Computed values

Formula; Symmetry; Functional; Spin polarisation of the current, negative for the minority spin [%]; Highest plasma frequency of any direction [eV]; Resistivity times mean free path [10⁻¹⁶ Ω m²]; Resistivity times mean free path, along the best axis [10⁻¹⁶ Ω m²]; Root-mean-square Fermi velocity [10⁵ m/s]; Plasma frequency along a [eV]
trigonal Sc4Te3I2; P-3m1; r²SCAN; 0.00; 3.90; 22.6; 15.2; 4.17; 3.90